monoclinic C<sub>10</sub>H<sub>10</sub>BaO<sub>8</sub>S<sub>2</sub> (C2/c) | HSE06 | calculated VBM–CBM gap 3.79 eV
orthorhombic V<sub>6</sub>Mo<sub>5</sub>Rh (Immm) | r2SCAN | resistivity–mean free path product along the worst axis 10.6 ×10⁻¹⁶ Ω m²
V6WMo (P4/mmm) | r2SCAN | mass per unit volume 8.72 g/cm3
monoclinic Cu<sub>2</sub>ZnIn<sub>2</sub>Se<sub>3</sub>S<sub>2</sub> (Cm) | SevenNet-0 (machine-learned potential) | atomic volume 23.6 Å³/atom
TiPt8 (I4/mmm) | r2SCAN | calculated VBM–CBM gap 0.00 eV
tetragonal Ag<sub>2</sub>CdGeS<sub>4</sub> (I-42m) | HSE06 | softest optical mode frequency at q = 0 (negative if unstable) 41.69 cm⁻¹
orthorhombic CaIrIn<sub>3</sub>Ga (Pmma) | r2SCAN | plasma frequency ω<sub>p</sub> 3.42 eV | root-mean-square Fermi velocity 7.17 ×10⁵ m/s | ρ<sub>0λ</sub> product 31.2 ×10⁻¹⁶ Ω m² | ω<sub>p</sub>,min 2.64 eV | largest intraband plasma frequency 4.43 eV | resistivity scaling figure of merit ρλ for the best axis 19.5 ×10⁻¹⁶ Ω m²
rhombohedral CaCr<sub>3</sub>(BO<sub>3</sub>)<sub>4</sub> (R32) | r2SCAN+U | site-projected magnetic moment of Cr 2.23 μB
tetragonal Hf<sub>3</sub>GeO<sub>8</sub> (I-42m) | r2SCAN | electron-phonon contribution to the band gap temperature coefficient at 300 K (fixed lattice) -0.88 meV/K | constant-volume zero-point band-gap renormalisation -522 meV | constant-volume vibrational band-gap renormalisation at 300 K -670 meV
cubic ScPdAgIn (F-43m) | r2SCAN | C<sub>11</sub> 132 GPa | C<sub>12</sub> 104 GPa | C<sub>44</sub> 61.3 GPa
orthorhombic Ti<sub>3</sub>MoPt (Cmcm) | r2SCAN | mean net atomic charge of Ti from Bader analysis 1.02 e | mean net atomic charge of Mo from Bader analysis -0.85 e | mean net atomic charge of Pt from Bader analysis -2.23 e
orthorhombic ErAsSe (Pnma), T = 600 K | r2SCAN | median phonon group velocity (heat-carrying modes, κ<sub>max</sub> direction) 1.5 km s⁻¹ | median lifetime of heat-carrying phonons along the direction of highest thermal conductivity 4.1 ps
monoclinic CuGeO<sub>3</sub> (P2<sub>1</sub>/c), T = 300 K | r2SCAN | lattice contribution to the thermal conductivity 12 W/(m·K) | lattice thermal conductivity κ<sub>pure</sub> of isotopically pure material 12 W/(m·K) | κ<sub>ph</sub> with boundary scattering for 100 nm grains 7.6 W/(m·K) | lattice thermal diffusivity (D<sub>lat</sub>) 4.1 mm²/s | isochoric heat capacity per unit volume 2.98 MJ/(m³ K) | heat-capacity-weighted anharmonic linewidth (% of frequency) 1.1
NbNiGe (F-43m) | LDA | atomic volume 14.9 Å³/atom
Y9Al5S21 (R3) | HSE06 | calculated VBM–CBM gap 3.36 eV
monoclinic LiSr<sub>2</sub>SiO<sub>4</sub>F (P2<sub>1</sub>/m) | r2SCAN | √⟨u²⟩ per Cartesian component for Li at 0 K 0.082 Å | √⟨u²⟩ per Cartesian component for Sr at 0 K 0.041 Å | √⟨u²⟩ per Cartesian component for Si at 0 K 0.041 Å | √⟨u²⟩ per Cartesian component for O at 0 K 0.064 Å | √⟨u²⟩ per Cartesian component for F at 0 K 0.066 Å
CuAu5Ga2 (Pbam) | r2SCAN | mean Bader atomic volume of copper 12.0 Å3 | mean Bader atomic volume of gold 19.5 Å3 | mean Bader atomic volume of gallium 12.9 Å3
hexagonal LaPd<sub>4</sub>Cu (P-6m2) | r2SCAN | resistivity–mean free path product along the worst axis 18.4 ×10⁻¹⁶ Ω m²
ScPd6Si4 (P-6m2) | r2SCAN | ε<sub>2</sub>^inter(3 eV) 14 | ε<sub>2</sub>^inter(5 eV) 7.8
cubic Ba<sub>2</sub>DySbS<sub>6</sub> (Fm-3m) | HSEsol | magnetic moment 0.50 μB/atom
monoclinic Cd<sub>2</sub>Si<sub>2</sub>AsP<sub>3</sub> (C2) | Boltzmann equation in r2SCAN | relative coherence contribution to the lattice thermal conductivity at 300 K (BTE, r2SCAN) 0.73 % | max-to-min anisotropy ratio of the phonon thermal conductivity at 300 K from r²SCAN BTE calculations 1.08 | smallest principal value of the lattice thermal conductivity tensor at 300 K from the Boltzmann transport equation with r²SCAN 9.74 W/(m·K) | mean phonon Γ/ω at 300 K (r2SCAN BTE) 0.94 % | BTE-calculated mean phonon thermal conductivity κ<sub>ph</sub> at 300 K using the r²SCAN functional 10.10 W/(m·K)
trigonal Li<sub>2</sub>Mg<sub>6</sub>Pd (P-3m1) | r2SCAN | plasma frequency ω<sub>p</sub> 6.15 eV | root-mean-square Fermi velocity 9.54 ×10⁵ m/s | ρ<sub>0λ</sub> product 12.9 ×10⁻¹⁶ Ω m² | ω<sub>p</sub>,min 5.56 eV | largest intraband plasma frequency 6.42 eV | resistivity scaling figure of merit ρλ for the best axis 11.9 ×10⁻¹⁶ Ω m²
Ni3Pt2 (P-1) | r2SCAN | C<sub>24</sub> -20.3 GPa | C<sub>25</sub> -13.2 GPa | C<sub>26</sub> -19.2 GPa | C<sub>34</sub> 6.4 GPa | C<sub>35</sub> 31.2 GPa | C<sub>36</sub> -9.2 GPa
orthorhombic Ta<sub>2</sub>VPt (Ama2) | r2SCAN | C<sub>11</sub> 448 GPa | C<sub>12</sub> 121 GPa | C<sub>13</sub> 123 GPa | C<sub>22</sub> 364 GPa | C<sub>23</sub> 187 GPa | C<sub>33</sub> 374 GPa
orthorhombic Au<sub>3</sub>GaSi (Cmcm) | r2SCAN | resistivity–mean free path product along the worst axis 35.5 ×10⁻¹⁶ Ω m²
monoclinic Sr<sub>2</sub>Pd<sub>3</sub>Si<sub>2</sub> (C2/m) | r2SCAN | resistivity–mean free path product along the worst axis 296 ×10⁻¹⁶ Ω m²
monoclinic LiNiPt<sub>2</sub>O<sub>6</sub> (C2/m) | r2SCAN+U | m<sub>e</sub>* 3.00 m_0
rhombohedral CeSmN<sub>2</sub> (R-3m) | r2SCAN (remark: 4f levels left out) | calculated VBM–CBM gap 0.00 eV
P-4m2 CdZnTe2(001) [zincblende (100)] on P4/nmm AgLaOS(001) | r2SCAN+rVV10 with HSE06 band edges | barrier height for holes going from CdZnTe<sub>2</sub> to AgLaOS 0.12 eV | barrier height for electrons going from AgLaOS to CdZnTe<sub>2</sub> -0.74 eV
molybdenum (110) deposited on magnesium fluoride (100) | r2SCAN+rVV10 with HSE06 band edges | φ<sub>Bn</sub> 2.68 eV
Ru6Cu3Sb8 (P-3m1) | r2SCAN | C<sub>11</sub> 244 GPa | C<sub>12</sub> 82.6 GPa | C<sub>13</sub> 95.7 GPa | C<sub>33</sub> 233 GPa | C<sub>44</sub> 80.6 GPa | C<sub>14</sub> 1.3 GPa
orthorhombic Na<sub>4</sub>TlI<sub>5</sub> (Immm) | PET-MAD-S 1.6 (machine-learned potential) | softest optical mode frequency at q = 0 (negative if unstable) 23.27 cm⁻¹